Computed values

* AgCd2AlS4 (I-42m): HSE06 κL along a at 300 K (HSE06, BTE) 2.92 W/m-K, phononic thermal conductivity κph parallel to the crystallographic b axis at 300 K from the BTE at the HSE06 level 2.92 W/m-K, lattice thermal conductivity along the c axis at 300 K (BTE, HSE06) 2.74 W/m-K, Λ50 at 300 K (phonon BTE, HSE06) 116.2 nm, mean phonon thermal conductivity κph at 300 K for isotopically pure material (Boltzmann transport, HSE06) 2.87 W/m-K, fraction of the scattering of heat-carrying phonons arising from four-phonon (4ph) processes in an HSE06 Boltzmann transport calculation at 300 K 25.5 %